First-principles data

Calculations on Bi5Ni5Th6Sb3 [P1, no. 1] with r2SCAN yield a magnetic moment per formula unit of 0.00 μB. Calculations on AlGaNi8 [P6_3/mmc, no. 194] with r2SCAN (remark: the magnetic order is undecided) yield a total spin moment of 3.37 μB/formula unit. With r2SCANh, we obtain for Zn8CdCa7O16 [Cm, no. 8] a total spin moment of 0.00 μB per formula unit. With SOGGA, we obtain for Al3CuNiCo [P4mm, no. 99] a total magnetic moment per formula unit of 0.35 μB. With TM, we obtain for Al5Mn2Sc [I4/mmm, no. 139] a magnetic moment of 0.00 μB/formula unit. With r2SCAN+rVV10, we obtain for BiNdTe [P4/nmm, no. 129] (remark: 4f moments left out) a net moment of 0.00 μB per formula unit. Calculations on Pd2Sb [P-62m, no. 189] with r2SCAN yield a magnetic moment per formula unit of 0.00 μB. Calculations on Zr5Pb3O [P63/mcm] with PBEsol yield a magnetic moment per formula unit of 0.00 μB. Calculations on BeScC2 [Amm2, no. 38] with r2SCAN yield a total magnetic moment per formula unit of 0.00 μB. With BEEF-vdW, we obtain for D03 trimanganese silicide a total magnetic moment of 1.0 μB per formula unit. With r2SCAN, we obtain for NiPaSi [P-6m2, no. 187] a magnetic moment per formula unit of 0.65 μB. Calculations on Li2TaAl [F-43m] with r2SCAN yield a total spin moment of 0.00 μB per formula unit.